DFT results

Fe<sub>3</sub>CuO<sub>5</sub> [P-62m] | r2SCAN+U | net magnetic moment: 0.00 μB per formula unit
W<sub>2</sub>MnLa<sub>2</sub>Ba<sub>2</sub>O<sub>12</sub> [R-3m] | r2SCAN+U | net magnetic moment: 0.00 μB per formula unit
ThNbB4 [P6/mmm] | DFT-PBEsol | net magnetic moment: 0.00 μB per formula unit
MgBaSb<sub>2</sub> [I4/mmm] | r2SCAN+rVV10 | net magnetic moment: 0.00 μB per formula unit
VEuO<sub>4</sub> [I4<sub>1</sub>/a] | TM | net magnetic moment: 6.00 μB per formula unit
Nb3S5 [P1] | DFT (r2SCAN) | net magnetic moment: 0.00 μB per formula unit
NbHfSe<sub>4</sub> [R3m] | r2SCAN+rVV10 (remark: the magnetic order is undecided) | net magnetic moment: 0.9 μB per formula unit
CoCu2 [P21/m] | DFT (r2SCAN) (remark: not the ground state) | net magnetic moment: 0.02 μB per formula unit
CrCuO<sub>2</sub> [C2/m] | DFT-PBEsol | net magnetic moment: 0.00 μB per formula unit
Ge2Se3 [R-3m] | vdW-DF3-opt2 | net magnetic moment: 0.00 μB per formula unit
Sn<sub>2</sub>ReVAs<sub>2</sub> [P2<sub>1</sub>/m] | DFT (r2SCAN) | net magnetic moment: 0.00 μB per formula unit
(VO)2P2O7 [Pbcn] | r2SCAN+U | net magnetic moment: 0.00 μB per formula unit